DFT results

## Ti₄Nb₃Mo₄ (space group #12)
r2SCAN results
real part of the dielectric constant at a wavelength of 633 nm: -5.1
Im(ε) at 633 nm: 24

## LaAu₁₂Al₆ (space group #166)
r2SCAN results
real part of the dielectric constant at a wavelength of 633 nm: -18
Im(ε) at 633 nm: 19

## Cu2Au4Zn3 (space group C2/m)
r2SCAN results
real part of the dielectric constant at a wavelength of 633 nm: -15
Im(ε) at 633 nm: 6.7

## Pd₂AuIn (space group #225)
r2SCAN results
real part of the dielectric constant at a wavelength of 633 nm: -6.6
Im(ε) at 633 nm: 9.9

## MgMn₂Pd₅ (space group #139)
r2SCAN results
real part of the dielectric constant at a wavelength of 633 nm: -5.6
Im(ε) at 633 nm: 30

## Y₂ScPd₅Al₂ (space group #127)
r2SCAN results
real part of the dielectric constant at a wavelength of 633 nm: -5.2
Im(ε) at 633 nm: 8.7

## CsPa2O6 (space group Fd-3m)
r2SCAN results
real part of the dielectric constant at a wavelength of 633 nm: 1.9
Im(ε) at 633 nm: 1.2

## ScNbZn₆ (space group #123)
r2SCAN results
real part of the dielectric constant at a wavelength of 633 nm: -5.7
Im(ε) at 633 nm: 14

## Ba₂AuAl (space group #160)
r2SCAN+rVV10 results
real part of the dielectric constant at a wavelength of 633 nm: -8.2
Im(ε) at 633 nm: 8.3

## YScIr₂ (space group #123)
r2SCAN results
real part of the dielectric constant at a wavelength of 633 nm: -9.6
Im(ε) at 633 nm: 12

## Ca₂Pt₄GaSi₃ (space group #115)
r2SCAN results
real part of the dielectric constant at a wavelength of 633 nm: -10
Im(ε) at 633 nm: 13

## Hf₃Te₄ (space group #12)
r2SCAN+rVV10 results
real part of the dielectric constant at a wavelength of 633 nm: 6.5
Im(ε) at 633 nm: 6.2

## YAg₂In (space group #194)
r2SCAN results
real part of the dielectric constant at a wavelength of 633 nm: 3.5
Im(ε) at 633 nm: 14

## Ca₃Pd₂Zn₉ (space group #71)
r2SCAN results
real part of the dielectric constant at a wavelength of 633 nm: -16
Im(ε) at 633 nm: 15

## La₂Pt₄SbAs₃ (space group #115)
r2SCAN results
real part of the dielectric constant at a wavelength of 633 nm: 3.3
Im(ε) at 633 nm: 16

## Sr₃Ca₂Al₉ (space group #166)
r2SCAN results
real part of the dielectric constant at a wavelength of 633 nm: 0.52
Im(ε) at 633 nm: 20

## SrCuAuP (space group P4/nmm)
r2SCAN results
real part of the dielectric constant at a wavelength of 633 nm: -1.1
Im(ε) at 633 nm: 7.7

## LaMg₄Co (space group #51)
r2SCAN results
real part of the dielectric constant at a wavelength of 633 nm: -7.3
Im(ε) at 633 nm: 21

## ZrTaGa₂ (space group #62)
r2SCAN results
real part of the dielectric constant at a wavelength of 633 nm: 3.7
Im(ε) at 633 nm: 22

## CoIr₄Ga₃ (space group #139)
r2SCAN results
real part of the dielectric constant at a wavelength of 633 nm: 7.7
Im(ε) at 633 nm: 21

## Mn₂TaAl (space group #225)
r2SCAN results
real part of the dielectric constant at a wavelength of 633 nm: 2.7
Im(ε) at 633 nm: 17

## Ca3Pd3Al (space group Cmcm)
r2SCAN results
real part of the dielectric constant at a wavelength of 633 nm: -7.7
Im(ε) at 633 nm: 6.3

## Y2Rh2Ga (space group C2/c)
r2SCAN results
real part of the dielectric constant at a wavelength of 633 nm: -0.12
Im(ε) at 633 nm: 18

## TaNiAs₂ (space group #164)
r2SCAN results
real part of the dielectric constant at a wavelength of 633 nm: 2.4
Im(ε) at 633 nm: 25